Simulation summary

At the r2SCAN level, orthorhombic KAg2Cd2F7 in Imm2, No. 44 shows a first-neighbor distance r(Cd–F) of 2.17 angstrom, a first-neighbor distance r(Ag–F) of 2.31 angstrom and a first-neighbor distance r(K–F) of 2.88 angstrom.